DFT results

| formula | space group | functional | remark | formation enthalpy [eV atom⁻¹] | experiment |
|---|---|---|---|---|---|
| TiCe3K3S8 | R-3m | r²SCAN+rVV10 | - | -1.96 | - |
| TlAsSe2 | P21/c | rVV10 | - | -0.23 | - |
| SnGa3Pt4Ba2 | P-4m2 | r2SCAN | - | -0.86 | - |
| ordered In0.4Al0.6As | Pmn21 | r²SCAN+rVV10 | - | -0.49 | - |
| SnMnCu2TeSe3 | Cm | r²SCAN+rVV10 | - | -0.41 | - |
| Ni2PtFe2Mn | Pmmm | SevenNet-l3i5 (machine-learned potential) | doubtful: it relaxed to a cell whose proportions differ from the given one's by over 8% | -0.16 | - |
| In2Sc4C | I4/mmm | r2SCAN | - | -0.55 | - |
| NiMg2LaBa | P4/mmm | r2SCAN | - | -0.12 | - |
| RhCdTlI6 | P312 | WC | - | -0.58 | - |
| IrRb2Cl6 | Fm-3m | r²SCAN+rVV10 | - | -1.52 | formation enthalpy = -290.9 kcal/mol (298 K) |
| Ni2Mn2PtFe2 | C2/m | PBEsol | - | 0.02 | - |
| Fe4C2AsSe | P-6m2 | r²SCAN+rVV10 | - | 0.31 | - |
| Sc2Fe | C2/m | r2SCAN | - | 0.04 | - |
| TlAgMoO5 | C2/c | r2SCAN | - | -1.30 | - |
| TiMnNa2S4 | P2/m | r2SCAN | - | -1.40 | - |
| Zr2AgSe4 | Fd-3m | r²SCAN+rVV10 | - | -1.25 | - |